Computed values

| Formula | Space group | Functional | Remark | Result |
|---|---|---|---|---|
| Hf2Zr2CuAu | P4/mmm, #123 | r²SCAN | - | magnetic moment per formula unit 0.00 μB |
| BaBe2Cl6 | P1 | r2SCAN+rVV10 | - | magnetic moment per formula unit 0.00 μB |
| MnTi25O52 | I-4, #82 | r2SCAN+U | the magnetic order is undecided | magnetic moment 3.00 μB per formula unit |
| In4SeS5 | Pmmn, #59 | r2SCAN+rVV10 | - | total magnetic moment per formula unit 0.00 μ_B |